r²SCAN gives CrUSe3 [Pnma] (at 600 K) a κL along a in a single 100 nm grain of 0.64 W/mK, an intragranular κ_lat along the b axis (grain size 100 nm) of 0.61 W/mK and a c-axis lattice thermal conductivity of a single 100 nm grain of 0.49 W/mK.
r²SCAN gives rhombohedral MgCr4S8 [R3m] a bare plasma frequency ωpl of 0.62 eV, a Fermi velocity vF (rms) of 1.31 ×10⁵ m/s, a λ × ρ0 of 205 ×10⁻¹⁶ Ω m², a lowest plasma frequency ωp of 0.61 eV, a largest principal plasma frequency of 0.63 eV and a resistivity scaling figure of merit ρλ for the best axis of 191 ×10⁻¹⁶ Ω m².